Computed values

Q: What does PET-OMat-S (machine-learned potential) give for K2NaAlAsP [Ima2]?
A: The unit-cell volume (24 atoms) is 646.9 Å³ and the volume per atom is 26.96 Å³.